Simulation summary

SiGe (space group No. 194); PET-MAD-S 1.6 (machine-learned potential); cell volume: 70.96 Å³; number of formula units Z: 2; volume per atom: 17.74 Å³
Cd$_5$PbS$_6$ (space group No. 146); hybrid DFT (HSE06); unit cell volume (hexagonal axes, 36 atoms): 968.3 Å³; volume per atom: 26.90 Å³